DFT results

Within r2SCAN+rVV10, AgGeSiTe<sub>4</sub> (P2/c, #13) is found to have a ΔE<sub>f</sub> of -0.06 eV atom⁻¹.
Within r²SCAN, Pd<sub>2</sub>Mo (Immm, #71) is found to have a C11 of 400 GPa, a C12 of 207 GPa, a C13 of 113 GPa, a C22 of 332 GPa, a C23 of 189 GPa and a C33 of 420 GPa.
Within r2SCAN-L, Ti4AlC2S (P-6m2) is found to have a cell volume per atom of 13.2 Å3/atom.
AmOI (P4/nmm) was studied in r2SCAN+rVV10, where its Drude plasma energy ħΩ_p equals 0.51 eV, its rms Fermi velocity ⟨v_F²⟩^(1/2) equals 0.96 ×10⁵ m/s, its product of resistivity and mean free path equals 197 ×10⁻¹⁶ Ω m², its smallest principal plasma frequency equals 0.08 eV, its maximum Drude plasma frequency equals 0.62 eV and its ρλ product along the best axis equals 132 ×10⁻¹⁶ Ω m².
GaCr<sub>2</sub>V<sub>4</sub> (R-3m, #166) was studied in r²SCAN, where its average interband dielectric loss factor ε″ over the 800–2500 nm band equals 43.
Within r²SCAN, TaSe<sub>4</sub> (P4/mcc, #124) is found to have a reflectance (λ = 450 nm) of 38 %, a reflectance (λ = 550 nm) of 35 %, a reflectance (λ = 633 nm) of 36 % and a reflectance (λ = 650 nm) of 36 %.
Within HSE06, RhNiScSi<sub>2</sub> (I-4m2, #119) is found to have a ΔE<sub>f</sub> of -1.00 eV atom⁻¹.
Within HSE06, the (110) surface of BeZn<sub>3</sub>S<sub>4</sub> (P-43m, #215) (top layer ZnBeS<sub>2</sub>, then S, from the bulk band edges) is found to have a surface EA of 2.89 eV.
Within HSE06, Ba2GaSbO6 (Fm-3m) is found to have a calculated bandgap energy of 2.14 eV.
AlZnSbTe (Pmm2, #25) was studied in r²SCAN, where its calculated E<sub>P</sub> at the smallest direct gap equals 0.00 eV.
Within r²SCAN, RhCa<sub>2</sub>Si (Pmc2<sub>1</sub>, #26) is found to have a ΔE<sub>f</sub> of -0.64 eV atom⁻¹.
Sn<sub>3</sub>Ir<sub>2</sub>Li (P6<sub>3</sub>/mmc, #194) was studied in r2SCAN, with independent particles, where its extinction coefficient κ of the film at a wavelength of 193 nm equals 2.46, its index of refraction of the film at 193 nm equals 1.76 and its film thickness required to reach an optical density of 3 at 193 nm equals 43 nm.
BiSr<sub>2</sub>Cs<sub>2</sub>As (P4mm, #99) was studied in PBEsol+D3(BJ), where its ΔE<sub>f</sub> equals -0.79 eV atom⁻¹.
MoNbB<sub>2</sub> (Amm2, #38) was studied in PBEsol (remark: without LO-TO splitting), where its highest phonon wavenumber at q = 0 (without LO–TO splitting) equals 660 1/cm.
AuHgAsS<sub>3</sub> (Cc, #9) was studied in r2SCAN+rVV10, where its ΔE<sub>hull</sub> equals 43 meV per atom, its cohesion energy equals 2.94 eV atom⁻¹, its density equals 6.87 g cm⁻³ and its DFT+SOC formation energy equals -0.122 eV atom⁻¹.
The Mn<sub>P</sub><sup>0</sup> defect in MoMnP<sub>2</sub> (P6<sub>3</sub>/mmc, #194) (32-atom cell, from the pure elements) was studied in HSE06 (remark: doubtful: it includes the strain energy of another functional's geometry), where its defect formation energy equals 5.10 eV.
Within r²SCAN, Al<sub>8</sub>WHf<sub>3</sub> (R3m, #160) is found to have a Drude plasma energy ħΩ_p of 3.39 eV, an rms Fermi velocity ⟨v_F²⟩^(1/2) of 4.48 ×10⁵ m/s, a product of resistivity and mean free path of 20.6 ×10⁻¹⁶ Ω m², a smallest principal plasma frequency of 3.32 eV, a maximum Drude plasma frequency of 3.53 eV and a ρλ product along the best axis of 19.6 ×10⁻¹⁶ Ω m².
Within r²SCAN, In<sub>2</sub>AgMg<sub>4</sub> (Cmmm, #65) is found to have a cell volume per atom of 22.6 Å3/atom.
ordered BeSe<sub>0.25</sub>Te<sub>0.75</sub> (P-4m2, #115) was studied in mBEEF, where its calculated bandgap energy equals 2.52 eV.
Co<sub>9</sub>VTa<sub>2</sub> (P4/mmm, #123) was studied in r²SCAN, where its calculated bandgap energy equals 0.00 eV.
NiZn<sub>3</sub>Te<sub>5</sub> (P3m1, #156) was studied in r2SCAN+rVV10 (remark: the magnetic order is undecided), where its maximum local moment m<sub>max</sub> equals 0.18 Bohr magnetons, its J<sub>s</sub> equals 0.01 T, its magnitude of the spin polarization at the Fermi level equals 72 % and its energy by which FM order is favored over the best competing order equals 0.0 meV per magnetic atom.
Within HSE06, TaCrBa<sub>2</sub>S<sub>6</sub> (R-3m, #166) is found to have a calculated bandgap energy of 1.35 eV.
RbPbAlTe3 (Cmcm) was studied in r2SCAN+rVV10, where its principal component of the electric field gradient at the aluminum site equals -2.45 ×10²¹ V/m², its EFG asymmetry parameter η at the Al site equals 0.40, its Al quadrupolar coupling magnitude equals 8.67 MHz and its max. NQR freq. (Al) equals 2.53 MHz.
TlCdEu<sub>2</sub> (Fm-3m, #225) was studied in r²SCAN, where its free-carrier plasma energy without interband screening equals 3.15 eV, its lowest plasmon energy ħω_pl equals 8.14 eV, its Q<sub>LSP</sub> (−ε′/ε″) at 633 nm equals 0.04, its solar absorptance of an opaque sample equals 40 %, its T<sub>lum</sub> (film thickness 10 nm) equals 25 % and its average interband dielectric loss factor ε″ over the 800–2500 nm band equals 31.